Simulation summary

## AgInAt4 in I-4, +0.8% biaxial strain in the (001) plane
r2SCAN0+SOC results
calculated E_g: 2.1 eV

## V2Mo2Cr in Cmcm
r²SCAN results
shortest V–Mo distance: 2.58 angstrom
shortest Mo–Cr distance: 2.59 angstrom